First-principles data

[r²SCAN+U+rVV10] trigonal Rb3CaMn2Cl9 (P-3m1, no. 164): DOS effective mass md* of the conduction band = 8.6 m_0, effective density of states in the conduction band at room temperature = 6.3e+20 cm^-3, separation between the lowest conduction band and the next one of the same spin = 0.00 eV, mh* = 6.3 m_0, density-of-states mass md* for holes = 11 m_0, hole effective density of states (Nv) at room temperature = 8.8e+20 cm^-3
[r²SCAN+rVV10] monoclinic YAs3S6 (P2_1/m, no. 11): DOS effective mass md* of the conduction band = 1.3 m_0, effective density of states in the conduction band at room temperature = 3.7e+19 cm^-3, E_CB2 − E_CB1 = 0.02 eV, mh* = 1.7 m_0, density-of-states mass md* for holes = 2.7 m_0, hole effective density of states (Nv) at room temperature = 1.1e+20 cm^-3
[r²SCAN+U] monoclinic Tl2Mn3F8 (C2/m, no. 12): DOS effective mass md* of the conduction band = 0.50 m_0, effective density of states in the conduction band at room temperature = 8.8e+18 cm^-3, separation between the lowest conduction band and the next one of the same spin = 0.58 eV, exchange splitting between the conduction band minima of the two spin channels = 0.15 eV, mh* = 6.3 m_0, density-of-states mass md* for holes = 5.5 m_0
[DFT-r2SCAN] orthorhombic KPdF4 (Cmcm, no. 63): DOS effective mass md* of the conduction band = 3.4 m_0, effective density of states in the conduction band at room temperature = 1.6e+20 cm^-3, separation between the lowest conduction band and the next one of the same spin = 0.38 eV, mh* = 0.49 m_0, density-of-states mass md* for holes = 3.0 m_0, hole effective density of states (Nv) at room temperature = 1.3e+20 cm^-3
[r²SCAN+rVV10] C12H16N6O10 (P-1): DOS effective mass md* of the conduction band = 5.5 m_0, effective density of states in the conduction band at room temperature = 3.3e+20 cm^-3, E_CB2 − E_CB1 = 0.06 eV, mh* = 7.5 m_0, density-of-states mass md* for holes = 9.9 m_0, hole effective density of states (Nv) at room temperature = 7.8e+20 cm^-3
[r²SCAN+rVV10] trigonal Sr3Te2S (P-3m1, no. 164): DOS effective mass md* of the conduction band = 0.96 m_0, effective density of states in the conduction band at room temperature = 2.4e+19 cm^-3, E_CB2 − E_CB1 = 1.40 eV, mh* = 0.70 m_0, density-of-states mass md* for holes = 1.1 m_0, hole effective density of states (Nv) at room temperature = 3e+19 cm^-3
[DFT-r2SCAN] rhombohedral Sr2Ca(BO3)2 (R-3m, no. 166): DOS effective mass md* of the conduction band = 0.56 m_0, effective density of states in the conduction band at room temperature = 1.1e+19 cm^-3, E_CB2 − E_CB1 = 1.47 eV, mh* = 1.5 m_0, density-of-states mass md* for holes = 2.1 m_0, hole effective density of states (Nv) at room temperature = 7.8e+19 cm^-3
[r²SCAN+rVV10] C26H24N6O4 (P-1): DOS effective mass md* of the conduction band = 8.8 m_0, effective density of states in the conduction band at room temperature = 6.5e+20 cm^-3, E_CB2 − E_CB1 = 0.09 eV, mh* = 21 m_0, density-of-states mass md* for holes = 15 m_0, hole effective density of states (Nv) at room temperature = 1.5e+21 cm^-3
[r²SCAN+rVV10] triclinic C10H12IN3O (P-1, no. 2): DOS effective mass md* of the conduction band = 8.9 m_0, effective density of states in the conduction band at room temperature = 6.6e+20 cm^-3, E_CB2 − E_CB1 = 0.01 eV, mh* = 16 m_0, density-of-states mass md* for holes = 9.6 m_0, hole effective density of states (Nv) at room temperature = 7.4e+20 cm^-3
[r²SCAN+rVV10] tetragonal LiHgVO4 (P-42_1m, no. 113): DOS effective mass md* of the conduction band = 2.2 m_0, effective density of states in the conduction band at room temperature = 8e+19 cm^-3, E_CB2 − E_CB1 = 0.09 eV, mh* = 4.1 m_0, density-of-states mass md* for holes = 9.2 m_0, hole effective density of states (Nv) at room temperature = 7e+20 cm^-3
[DFT-r2SCAN] elpasolite dipotassium sodium hexafluoroaluminate: DOS effective mass md* of the conduction band = 0.54 m_0, effective density of states in the conduction band at room temperature = 9.9e+18 cm^-3, E_CB2 − E_CB1 = 2.56 eV, mh* = 5.5 m_0, density-of-states mass md* for holes = 18 m_0, hole effective density of states (Nv) at room temperature = 1.9e+21 cm^-3
[DFT-r2SCAN] monoclinic rubidium diuranate (P2_1/c, no. 14): DOS effective mass md* of the conduction band = 11 m_0, effective density of states in the conduction band at room temperature = 9.6e+20 cm^-3, E_CB2 − E_CB1 = 0.00 eV, mh* = 3.6 m_0, density-of-states mass md* for holes = 3.6 m_0, hole effective density of states (Nv) at room temperature = 1.7e+20 cm^-3
[r²SCAN+rVV10] tetragonal Tl2GeBrCl3 (I4mm, no. 107): DOS effective mass md* of the conduction band = 1.2 m_0, effective density of states in the conduction band at room temperature = 3.3e+19 cm^-3, E_CB2 − E_CB1 = 0.00 eV, mh* = 0.18 m_0, density-of-states mass md* for holes = 0.47 m_0, hole effective density of states (Nv) at room temperature = 8.1e+18 cm^-3
[r²SCAN+U] rhombohedral Ba6Mn5O15 (R32, no. 155): DOS effective mass md* of the conduction band = 4.3 m_0, effective density of states in the conduction band at room temperature = 2.3e+20 cm^-3, separation between the lowest conduction band and the next one of the same spin = 0.00 eV, mh* = 41 m_0, density-of-states mass md* for holes = 19 m_0, hole effective density of states (Nv) at room temperature = 2.1e+21 cm^-3
[DFT-r2SCAN] Zr2FeNiSb2 (I-42d): DOS effective mass md* of the conduction band = 1.5 m_0, effective density of states in the conduction band at room temperature = 4.6e+19 cm^-3, E_CB2 − E_CB1 = 0.00 eV, mh* = 1.9 m_0, density-of-states mass md* for holes = 6.7 m_0, hole effective density of states (Nv) at room temperature = 4.4e+20 cm^-3
[r²SCAN+rVV10] orthorhombic CH10AlFN2O6P2 (Cmcm, no. 63): DOS effective mass md* of the conduction band = 0.57 m_0, effective density of states in the conduction band at room temperature = 1.1e+19 cm^-3, E_CB2 − E_CB1 = 1.74 eV, mh* = 11 m_0, density-of-states mass md* for holes = 13 m_0, hole effective density of states (Nv) at room temperature = 1.2e+21 cm^-3